Calculated properties

We ran SevenNet-0+D3(BJ) (machine-learned potential) on AlRhCl6 (space group #5) and found that its min. optical phonon freq. at Γ (imag. as negative) is 98.47 cm⁻¹.
We ran BEEF-vdW on ordered Na0.5Li0.5Se (space group #187) and found that its min. optical phonon freq. at Γ (imag. as negative) is -53.01 cm⁻¹.
We ran PBEsol on SnZrBa2O6 (space group #225) (remark: doubtful: two programs disagree under PBEsol) and found that its min. optical phonon freq. at Γ (imag. as negative) is 34.99 cm⁻¹.
When Sn2ZnY (space group #129) (-0.5% biaxial strain in the (001) plane) is calculated with r²SCAN, the min. optical phonon freq. at Γ (imag. as negative) is 51.40 cm⁻¹.